First-principles data

Crystal & Symmetry & Method & Hole mass within layers [m_e] & Hole density of states mass [m_e] & Effective density of valence states at 300 K [per cm³] & Distance to the next valence band of its spin [eV] & Distance to the valence top of the other spin [eV] \\
\hline
NdUBr6 & Amm2 & r2SCAN+rVV10 & 1.4 & 4.6 & 2.5e+20 & 0.19 & 2.35 \\